At the derived from AMSET without the carriers' screening of phonons (r2SCAN's bands fitted to HSE06's, with spin-orbit coupling), and from the phonons' Boltzmann equation (r2SCAN+rVV10) level, beta-GaSe [P6₃/mmc, hexagonal] shows a peak n-type ZT at 600 K with the lattice thermal conductivity scaled from 300 K of 0.283.
According to derived from AMSET without the carriers' screening of phonons (r2SCAN's bands fitted to HSE06's, with spin-orbit coupling), and from the phonons' Boltzmann equation (r2SCAN+rVV10), 1T-SnSe₂ (temperature: 300) has a peak n-type ZT at 600 K with the lattice thermal conductivity scaled from 300 K of 0.35.
According to derived from AMSET without the carriers' screening of phonons (r2SCAN's bands fitted to HSE06's, with spin-orbit coupling), and from the phonons' Boltzmann equation (r2SCAN+rVV10), ordered CdTe₀.₂₅Se₀.₇₅ [Pmm2, orthorhombic] has a peak n-type ZT at 600 K with the lattice thermal conductivity scaled from 300 K of 0.14.